Compound & Symmetry & Functional & n-type carrier mobility at 300 K computed with AMSET [cm² V⁻¹ s⁻¹] & n-type PF_max at 300 K calculated with AMSET [μW/(cm K²)] & S (AMSET, n$_{e}$ = 10¹⁹ cm⁻³, T = 300 K) [μV/K] & Peak dimensionless figure of merit for electron carriers at 300 K with an assumed phonon thermal conductivity κ$_{ph}$ & μ$_{e}$ (AMSET, 300 K, second-best axis) [cm² V⁻¹ s⁻¹] & Polar optical phonon scattering rate of electrons in the pure crystal at 300 K [per ps] \\
\hline
MgHgTe$_{2}$ & #160 & AMSET without the carriers' screening of phonons (r²SCAN's bands fitted to HSE06's, with spin-orbit coupling) & 607 & 2.6 & -62 & 0.07 & 719 & 32.9 \\